Computed values

RbKH2 (#123)
functional: PET-OMAD-S (machine-learned potential)
volume of the conventional unit cell: 96.66 Å³
number of atoms in the cell: 4

Ga4AlGeSb4 (#82)
functional: DFT-r2SCAN
unit-cell volume (Z = 2): 554.4 Å³
volume per atom: 27.72 Å³

MnRuCo2Si2 (P-3m1)
functional: PET-OMat-S (machine-learned potential)
unit cell volume (Z = 1): 70.38 Å³

Hf2GaC (#160)
functional: DFT-HSE06
volume of the unit cell (hexagonal axes, 12 atoms): 196.5 Å³

Ni3Se4O10Cl2 (#12)
functional: DFT-r2SCAN
unit cell volume: 551.0 Å³
number of formula units Z: 2
volume per atom: 14.50 Å³

PbSnAs2 (P3m1)
functional: DFT-r2SCAN
unit cell volume: 120.3 Å³
number of atoms in the cell: 4

LiZnSb (F-43m)
functional: TPSS
unit cell volume: 255.9 Å³
number of formula units Z: 4

BaIrO5 (#2)
functional: r2SCAN+rVV10
unit cell volume (Z = 2): 189.0 Å³